Crystal	Space group	Theory	Mean distance d_avg of the 6 nearest atoms from the La site [Å]
Ba2LaTaO6	C2/m	DFT (PBEsol)	2.369